Computed values

r²SCAN+D3(BJ) predicts that a neutral native Bi interstitial (Bi<sub>i</sub>) in YBiO<sub>2</sub>I<sub>2</sub> (space group P4mm) (24-atom cell) has a calculated widest gap near the Fermi level of 0.787 eV and a calculated gap between filled and empty levels of 0.000 eV.
PBEsol+D3(BJ) predicts that AuI (space group C2/m) has a calculated widest gap near the Fermi level of 1.031 eV and a calculated gap between filled and empty levels of 1.031 eV.